Compound & Theory & Remark & Result \\
\hline
CoAl(100) (Pm-3m) on 4H SiC(10-10) & r2SCAN+rVV10 with HSE06 band edges & this method failed a lab check: a barrier's change between two metals on one substrate & electron barrier 1.94 eV; hole barrier 1.20 eV \\
P-62m TaN(10-11) on P21/m ZrSe3(001) & r2SCAN+rVV10 with HSE06 band edges & this method failed a lab check: a barrier's change between two metals on one substrate & electron barrier 0.163 eV; hole barrier 0.783 eV \\
P63/mmc Mg(0001) on R-3m RbTmO2(10-14) & r2SCAN+rVV10 with HSE06 band edges & this method failed a lab check: a barrier's change between two metals on one substrate; 4f levels left out & electron barrier 1.39 eV; hole barrier 3.73 eV \\
IrGe4(0001) (P3121) on HgCdO2(100) (C2/m) & r2SCAN+rVV10 with HSE06 band edges & this method failed a lab check: a barrier's change between two metals on one substrate & electron barrier 0.41 eV; hole barrier 1.44 eV \\
NdCd(111) (Pm-3m) on TiS2(0001) (P-3m1) & r2SCAN+rVV10 with HSE06 band edges & this method failed a lab check: a barrier's change between two metals on one substrate; 4f levels left out & electron barrier 0.255 eV; hole barrier 0.360 eV \\
NbSb2(10-1) (C2/m) on NdGaO3(110) (Pnma) & r2SCAN+rVV10 with HSE06 band edges & this method failed a lab check: a barrier's change between two metals on one substrate; 4f levels left out & electron barrier 2.02 eV; hole barrier 3.65 eV \\
MoSi2 deposited on Si(001), with Ag segregated at the interface & r2SCAN with HSE06 band edges & this method failed its lab check & electron barrier 0.49 eV; hole barrier 0.63 eV \\
RhSi deposited on Si(110), with Li segregated at the interface & r2SCAN with HSE06 band edges & this method failed its lab check & electron barrier 0.57 eV; hole barrier 0.55 eV \\
Fm-3m Co(111) on P4/nmm BaZrN2(001) & r2SCAN+rVV10 with HSE06 band edges & this method failed a lab check: a barrier's change between two metals on one substrate & electron barrier 1.66 eV; hole barrier 0.32 eV \\
single-layer MoSSe (S side down)/Mg(10-10) interface & r2SCAN+rVV10 with HSE06 band edges & this method failed a lab check: a barrier's change between two contacts, against spectra & electron barrier 0.277 eV; hole barrier 1.67 eV \\
InLaO3–GaN interface & r2SCAN with hybrid band edges & a learned potential made the glass; this method failed a lab check: barrier for electrons & electron barrier -0.147 eV \\
TaC(100) (Fm-3m) on SrSi6N8(100) (Imm2) & r2SCAN+rVV10 with HSE06 band edges & this method failed a lab check: a barrier's change between two metals on one substrate & electron barrier 1.99 eV; hole barrier 2.45 eV \\
amorphous Nb0.8Sn0.2O2.4 on GaN & r2SCAN with hybrid band edges & a learned potential made the glass; this method failed a lab check: barrier for electrons & electron barrier 0.661 eV \\
SiTiO4–single-layer WS2 interface & r2SCAN with hybrid band edges & a learned potential made the glass; this method failed its lab check & electron barrier 0.692 eV; hole barrier 3.798 eV \\
Mg(0001) (P63/mmc) on InSe(0001) (P63/mmc) & r2SCAN+rVV10 with HSE06 band edges & this method failed a lab check: a barrier's change between two metals on one substrate & electron barrier -0.32 eV; hole barrier 1.44 eV \\
PdTe deposited on ZnO(000-1) & r2SCAN with HSE06 band edges & this method failed its lab check & electron barrier 1.41 eV; hole barrier 1.09 eV \\